Simulation summary

1. sodium iron double tungstate (NaFeW2O8) (#13): r2SCAN+U unit cell volume 282.2 Å³, number of formula units Z 2, volume per atom 11.76 Å³
2. tin monophosphide (SnP) (#107): DFT (r2SCAN) unit cell volume (Z = 2) 89.76 Å³, volume per atom 22.44 Å³
3. Ga2Ru (#70): PET-OMat-S+D3(BJ) (machine-learned potential) unit cell volume (24 atoms) 335.8 Å³
4. YZrPt4 (F-43m): optB86b-vdW unit-cell volume (24 atoms) 432.5 Å³